Calculated properties

Al3Ir2NiTi2Zr (Amm2) by r2SCAN => EFG tensor eigenvalue Vzz for Zr 6.07 ×10²¹ V/m², ηQ(Zr) 0.64, modulus of the zirconium nuclear quadrupole coupling e²Qq/h 25.8 MHz, highest-frequency Zr NQR line 7.25 MHz, EFG tensor eigenvalue Vzz for Ti 3.70 ×10²¹ V/m², ηQ(Ti) 0.31
barium gadolinium silver selenide (BaGdAgSe3) (Cmcm) by r2SCAN+rVV10 => EFG tensor eigenvalue Vzz for Ag -2.25 ×10²¹ V/m², ηQ(Ag) 1, EFG tensor eigenvalue Vzz for Ba -1.07 ×10²¹ V/m², ηQ(Ba) 0.37, modulus of the barium nuclear quadrupole coupling e²Qq/h 6.12 MHz, highest-frequency Ba NQR line 3.13 MHz
yttrium gallium iridium oxide (YGaIrO6) (P-31c) by r2SCAN => EFG tensor eigenvalue Vzz for O 6.64 ×10²¹ V/m², ηQ(O) 0.42, modulus of the oxygen nuclear quadrupole coupling e²Qq/h 4.11 MHz, highest-frequency O NQR line 1.19 MHz
scandium oxide (Sc4O) (Cmce) by r2SCAN => EFG tensor eigenvalue Vzz for O -0.47 ×10²¹ V/m², ηQ(O) 0.27, modulus of the oxygen nuclear quadrupole coupling e²Qq/h 0.291 MHz, highest-frequency O NQR line 0.086 MHz
AgMnP2Se6 (C2) by r2SCAN+rVV10 => EFG tensor eigenvalue Vzz for Ag -1.30 ×10²¹ V/m², ηQ(Ag) 0.21, EFG tensor eigenvalue Vzz for Mn -1.32 ×10²¹ V/m², ηQ(Mn) 0.27, modulus of the manganese nuclear quadrupole coupling e²Qq/h 10.5 MHz, highest-frequency Mn NQR line 3.12 MHz
Ce2HLiO3 (Immm) by r2SCAN => EFG tensor eigenvalue Vzz for Li -0.28 ×10²¹ V/m², ηQ(Li) 0.49, modulus of the lithium nuclear quadrupole coupling e²Qq/h 0.275 MHz, highest-frequency Li NQR line 0.143 MHz, EFG tensor eigenvalue Vzz for H 0.26 ×10²¹ V/m², ηQ(H) 0.16
Hf6Rh7Al16 intermetallic (Fm-3m) by r2SCAN => EFG tensor eigenvalue Vzz for Hf 20.1 ×10²¹ V/m², ηQ(Hf) 0.00, modulus of the hafnium nuclear quadrupole coupling e²Qq/h 1634 MHz, highest-frequency Hf NQR line 350 MHz
La2NiIr3Ga4 intermetallic (P-4m2) by r2SCAN => EFG tensor eigenvalue Vzz for La 4.35 ×10²¹ V/m², ηQ(La) 0.45, modulus of the lanthanum nuclear quadrupole coupling e²Qq/h 21.7 MHz, highest-frequency La NQR line 4.54 MHz
Ac2HN3Ti (Immm) by r2SCAN => EFG tensor eigenvalue Vzz for H 0.89 ×10²¹ V/m², ηQ(H) 0.06, modulus of the hydrogen nuclear quadrupole coupling e²Qq/h 0.061 MHz, highest-frequency H NQR line 0.047 MHz
C14H14N12O6Zn (P-1) by r2SCAN+rVV10 => EFG tensor eigenvalue Vzz for Zn 2.16 ×10²¹ V/m², ηQ(Zn) 0.28, modulus of the zinc nuclear quadrupole coupling e²Qq/h 6.37 MHz, highest-frequency Zn NQR line 1.88 MHz
BaPd6Sb4 (P-6m2) by r2SCAN => EFG tensor eigenvalue Vzz for Ba -3.08 ×10²¹ V/m², ηQ(Ba) 0.00, modulus of the barium nuclear quadrupole coupling e²Qq/h 17.6 MHz, highest-frequency Ba NQR line 8.80 MHz
yttrium scandium phosphide (YScP2) (R-3m) by r2SCAN => EFG tensor eigenvalue Vzz for Y 0.19 ×10²¹ V/m², ηQ(Y) 0.00, EFG tensor eigenvalue Vzz for Sc -0.03 ×10²¹ V/m², EFG tensor eigenvalue Vzz for P 0.06 ×10²¹ V/m², ηQ(P) 0.00
La5Co2Zn2 intermetallic (Cmce) by r2SCAN => EFG tensor eigenvalue Vzz for Co -8.53 ×10²¹ V/m², ηQ(Co) 0.56, modulus of the cobalt nuclear quadrupole coupling e²Qq/h 86.7 MHz, highest-frequency Co NQR line 18.0 MHz, EFG tensor eigenvalue Vzz for Zn 3.40 ×10²¹ V/m², ηQ(Zn) 0.20
BaEu2O10Si3 (P21/m) by r2SCAN => EFG tensor eigenvalue Vzz for Ba 8.81 ×10²¹ V/m², ηQ(Ba) 0.58, modulus of the barium nuclear quadrupole coupling e²Qq/h 50.3 MHz, highest-frequency Ba NQR line 26.5 MHz
LiBa2Cu3Sb4 (P-4m2) by r2SCAN => EFG tensor eigenvalue Vzz for Li -0.01 ×10²¹ V/m², EFG tensor eigenvalue Vzz for Ba 4.51 ×10²¹ V/m², ηQ(Ba) 0.06, modulus of the barium nuclear quadrupole coupling e²Qq/h 25.7 MHz, highest-frequency Ba NQR line 12.9 MHz
zirconium platinum selenide (Zr6PtSe2) (P-62m) by r2SCAN => EFG tensor eigenvalue Vzz for Se -3.11 ×10²¹ V/m², ηQ(Se) 0.00
BeNa2S4Si (I-4) by r2SCAN => EFG tensor eigenvalue Vzz for S 11.3 ×10²¹ V/m², ηQ(S) 0.25, modulus of the sulfur nuclear quadrupole coupling e²Qq/h 19.0 MHz, highest-frequency S NQR line 9.59 MHz
Ca2ScPd2 intermetallic (P4/mbm) by r2SCAN => EFG tensor eigenvalue Vzz for Ca -2.11 ×10²¹ V/m², ηQ(Ca) 0.29, modulus of the calcium nuclear quadrupole coupling e²Qq/h 2.09 MHz, highest-frequency Ca NQR line 0.443 MHz, EFG tensor eigenvalue Vzz for Sc 3.39 ×10²¹ V/m², ηQ(Sc) 0.00
barium rhodium arsenide (Ba6Rh2As) (C2/m) by r2SCAN+rVV10 => EFG tensor eigenvalue Vzz for Rh -7.32 ×10²¹ V/m², ηQ(Rh) 0.56, EFG tensor eigenvalue Vzz for As -1.69 ×10²¹ V/m², ηQ(As) 0.62, modulus of the arsenic nuclear quadrupole coupling e²Qq/h 12.7 MHz, highest-frequency As NQR line 6.73 MHz
YScIr2 (Cmmm) by r2SCAN => EFG tensor eigenvalue Vzz for Y 2.63 ×10²¹ V/m², ηQ(Y) 0.84, EFG tensor eigenvalue Vzz for Sc 0.66 ×10²¹ V/m², ηQ(Sc) 0.18, modulus of the scandium nuclear quadrupole coupling e²Qq/h 3.51 MHz, highest-frequency Sc NQR line 0.751 MHz
Ag2Au (I4/mmm) by r2SCAN => EFG tensor eigenvalue Vzz for Ag -1.06 ×10²¹ V/m², ηQ(Ag) 0.00
LiMg2In3 intermetallic (Cmmm) by r2SCAN => EFG tensor eigenvalue Vzz for Li 0.01 ×10²¹ V/m²
Hf5ZrFe4 (P4/mmm) by r2SCAN => EFG tensor eigenvalue Vzz for Zr 0.91 ×10²¹ V/m², ηQ(Zr) 0.00, modulus of the zirconium nuclear quadrupole coupling e²Qq/h 3.88 MHz, highest-frequency Zr NQR line 1.16 MHz
AsGe3La2Pt4 (P-4m2) by r2SCAN => EFG tensor eigenvalue Vzz for La -2.50 ×10²¹ V/m², ηQ(La) 0.35, modulus of the lanthanum nuclear quadrupole coupling e²Qq/h 12.4 MHz, highest-frequency La NQR line 2.63 MHz, EFG tensor eigenvalue Vzz for As -6.82 ×10²¹ V/m², ηQ(As) 0.00
P2S3Se3Sn (R3) by r2SCAN+rVV10 => EFG tensor eigenvalue Vzz for Sn -1.09 ×10²¹ V/m², ηQ(Sn) 0.00, EFG tensor eigenvalue Vzz for Se -41.5 ×10²¹ V/m², ηQ(Se) 0.96, EFG tensor eigenvalue Vzz for S 17.2 ×10²¹ V/m², ηQ(S) 0.99
barium palladium ruthenium oxide (BaPdRuO6) (P312) by r2SCAN => EFG tensor eigenvalue Vzz for Ba -8.48 ×10²¹ V/m², ηQ(Ba) 0.26, modulus of the barium nuclear quadrupole coupling e²Qq/h 48.4 MHz, highest-frequency Ba NQR line 24.5 MHz, EFG tensor eigenvalue Vzz for Ru 6.12 ×10²¹ V/m², ηQ(Ru) 0.76
strontium calcium vanadium oxide (Sr3CaV4O12) (Cm) by r2SCAN+U => EFG tensor eigenvalue Vzz for Ca 2.00 ×10²¹ V/m², ηQ(Ca) 0.21, modulus of the calcium nuclear quadrupole coupling e²Qq/h 1.97 MHz, highest-frequency Ca NQR line 0.420 MHz
Sr2Rh3PtGa4 intermetallic (P-4m2) by r2SCAN => EFG tensor eigenvalue Vzz for Sr 0.27 ×10²¹ V/m², ηQ(Sr) 0.23, modulus of the strontium nuclear quadrupole coupling e²Qq/h 1.98 MHz, highest-frequency Sr NQR line 0.329 MHz
radium lead arsenide (RaPb2As2) (R-3m) by r2SCAN+rVV10 => EFG tensor eigenvalue Vzz for Ra -10.1 ×10²¹ V/m², ηQ(Ra) 0.00, EFG tensor eigenvalue Vzz for Pb -9.56 ×10²¹ V/m², ηQ(Pb) 0.00, EFG tensor eigenvalue Vzz for As -6.46 ×10²¹ V/m², ηQ(As) 0.00
RbEr2Cu3Se5 (Cmcm) by r2SCAN => EFG tensor eigenvalue Vzz for Rb 3.38 ×10²¹ V/m², ηQ(Rb) 0.61, modulus of the rubidium nuclear quadrupole coupling e²Qq/h 10.9 MHz, highest-frequency Rb NQR line 5.79 MHz
MnAuTe2 (P21/m) by r2SCAN+rVV10 => EFG tensor eigenvalue Vzz for Mn -0.31 ×10²¹ V/m², ηQ(Mn) 0.44, modulus of the manganese nuclear quadrupole coupling e²Qq/h 2.48 MHz, highest-frequency Mn NQR line 0.719 MHz
LaAuGe3 (I4mm) by r2SCAN => EFG tensor eigenvalue Vzz for La -3.85 ×10²¹ V/m², ηQ(La) 0.00, modulus of the lanthanum nuclear quadrupole coupling e²Qq/h 19.2 MHz, highest-frequency La NQR line 4.11 MHz